Calculated properties

Crystal	Symmetry	System	Theory	Remark	Result
orthorhombic RuSbAs	Pmn21, no. 31	-	HSE06	-	calculated smallest direct gap 0.97 eV; calculated E_g^SOC 0.58 eV; calculated direct gap E_g,dir with spin-orbit coupling included 0.87 eV
tetragonal K2SeCl2F4	I4/mmm, no. 139	-	r²SCAN shifted to the HSE06 gap	-	n_∞ 1.81; ε_∞ 3.28; real part of the complex refractive index at 589 nm 1.90; double refraction at long wavelengths 0.432; double refraction for 589 nm light 0.581; direct absorption onset at α = 1 μm⁻¹ 3.74 eV
tetragonal TiV3Pd12	P4/mmm, no. 123	-	r²SCAN	-	first-neighbor distance r(V–Pd) 2.71 Å; NN Pd–Pd separation 2.74 Å; first-neighbor distance r(Ti–Pd) 2.74 Å
amorphous Zn36In32Sn32 oxide	-	-	r²SCAN with HSE06's shift	a learned potential made the glass	RI at 633 nm 2.130
interface of Ga0.875Al0.125Sb with GaSb0.6875As0.3125, pseudomorphic on InAs(001)	-	-	HSE06 + spin-orbit coupling	-	electron barrier from Ga0.875Al0.125Sb into GaSb0.6875As0.3125 -0.398 eV; hole barrier from Ga0.875Al0.125Sb into GaSb0.6875As0.3125 0.017 eV; calculated band gap of Ga0.875Al0.125Sb 0.733 eV; calculated band gap of GaSb0.6875As0.3125 0.353 eV
InSiTe3	P-31m	Br on Te's site, in the growth that favours it most	r²SCAN+rVV10 with HSE06 band edges	further charges may be stable	ΔH_f (E_F = E_VBM + E_g/2) 0.23 eV
cubic SrCu3Ge4O12	Im-3, no. 204	-	LDA	doubtful: it includes the strain energy of another functional's geometry	E_form -1.74 eV atom⁻¹
Si90H10 glass (at.%, mass density 2.382 g cm⁻³)	-	-	r²SCAN+rVV10	a learned potential made the glass; this method failed its lab check; its conductivities tend to be low	Allen-Feldman thermal conductivity at 300 K 0.711 W m⁻¹ K⁻¹; coefficient of thermal diffusivity at 300 K 0.399 mm²/s
Y2ZnGa	P4/mmm	-	r²SCAN	-	plasma energy 3.78 eV; r.m.s. Fermi speed 4.59 ×10⁵ m/s; product of resistivity and mean free path 17.9 ×10⁻¹⁶ Ω m²; lowest Drude plasma frequency 3.46 eV; maximum plasma frequency 3.93 eV; resistivity–mean free path product along the best axis 16.0 ×10⁻¹⁶ Ω m²
monoclinic Y2Pt6Sn	C2/m, no. 12	-	r²SCAN	-	Y 4d orbital occupancy per atom 1.9; DOS-weighted average of E − E_F over occupied Y 4d states -3.18 eV; Pt 5d orbital occupancy per atom 9.0; DOS-weighted average of E − E_F over occupied Pt 5d states -3.42 eV; Sn 5s orbital occupancy per atom 1.3; DOS-weighted average of E − E_F over occupied Sn 5s states -9.05 eV
double perovskite Ba2ErRuO6	-	600 K	r²SCAN	-	lattice thermal conductivity κ_L 3.5 W m⁻¹ K⁻¹; phonon thermal conductivity of the isotopically pure crystal 3.5 W m⁻¹ K⁻¹; lattice thermal conductivity κ_L for 100 nm grains 2.8 W m⁻¹ K⁻¹; lattice heat diffusivity 1.3 mm²/s; C_V 2.73 MJ/(m³ K); heat-capacity-weighted phonon–phonon linewidth in per cent of frequency 4.0
tetragonal RuRhPd	P4/nmm, no. 129	-	r²SCAN	-	Ru 4d partial density of states at the Fermi level per eV per Ru atom 0.90; Rh 4d partial density of states at the Fermi level per eV per Rh atom 1.39; Pd 4d partial density of states at the Fermi level per eV per Pd atom 0.95